crystal	symmetry	case	theory	remark	result
Ca2MgBi2	Cmc21	-	r2SCAN+rVV10 and r2SCAN	signs depend on the cell's orientation	piezoelectric constant d15 -0.5 pC/N; piezoelectric constant d24 -8.6 pC/N; piezoelectric constant d31 -4.6 pC/N; piezoelectric constant d32 -23.8 pC/N; piezoelectric constant d33 52.3 pC/N
VO(OH)2	C2/c	-	r2SCAN+U+rVV10	-	Curie point 6.3 K; T$_{MF}$ 13 K; asymptotic Curie temperature 13 K; magnon bandwidth 15 meV; spin-wave stiffness 7.8 meV Å²; exchange stiffness A 0.06 pJ/m
BiYO$_2$S	P3m1, trigonal	-	r²SCAN	-	effective mass of electrons in the (001) plane 0.60 m0; c-axis electron effective mass 0.72 m0
SnZnP$_2$	P$\bar{4}$m2, tetragonal	free carriers (electrons)	r2SCAN + spin-orbit coupling	The undoped crystal's own electrons and holes change the coefficient by 10 μV/K or more up to 10¹⁸ per cm³ at 900 K, and the second set's often at heavier doping and lower temperature too. Those values hang on the gap, and on giving electrons and holes the same relaxation time. r2SCAN usually makes a gap too narrow. HSE06 gives these bands a gap of 1.27 eV	thermopower S with 1e+18 carriers/cm³ at 900 K -473 uV/K; thermopower S with 1e+19 carriers/cm³ at 900 K -325 uV/K; thermopower S with 1e+20 carriers/cm³ at 900 K -159 uV/K
BiRh$_3$Mg$_3$	R$\bar{3}$m, rhombohedral	-	r²SCAN	-	rigidity modulus 49 GPa; Young's modulus of elasticity 128 GPa
ZnHoPO	R$\bar{3}$m, rhombohedral	-	r²SCAN	4f levels left out	energy above the convex hull 0.0 meV per atom; density 7.13 g/cm³
Zn$_2$PN$_3$(100) (Cmc2$_1$)/MoS$_2$(0001) (R3m) heterojunction	-	-	r2SCAN+rVV10 with HSE06 band edges	-	valence-band edge of the film above that of the substrate -0.02 eV; conduction-band edge of the film above that of the substrate 2.78 eV
Ta$_2$ON$_2$	P31m, trigonal	-	r²SCAN	-	magnetic moment 0.0 μB per atom